First-principles data

MnPdNiGa [I-4m2], (100) surface, 3.8 Å film by r2SCAN+rVV10 (remark: doubtful) → spin polarisation in the vicinity of the Fermi level 9.14 %